Calculated properties

r2SCAN meta-GGA gives Cu3Ni (Cmmm, #65) a vibrational contribution to the entropy at 50 K of 6.8 J/(mol K), a vibrational contribution to the entropy at 100 K of 32.8 J/(mol K), a vibrational contribution to the entropy at 200 K of 83.2 J/(mol K), a vibrational contribution to the entropy at 298 K of 119.2 J/(mol K), a vibrational contribution to the entropy at 600 K of 186.4 J/(mol K) and a vibrational contribution to the entropy at 1000 K of 236.8 J/(mol K).
r2SCAN meta-GGA gives HfAu4Zn (C2/m) a convex hull distance ΔE_hull of 11 meV per atom, a crystal binding energy relative to isolated atoms of 3.99 eV/atom, a DOS(E_F) of 0.29 per eV per atom, an unenhanced Sommerfeld coefficient γ of 4.08 mJ/(mol K²), a volumetric mass density of 16.35 g/cm3 and a formation enthalpy with spin-orbit coupling of -0.422 eV/atom.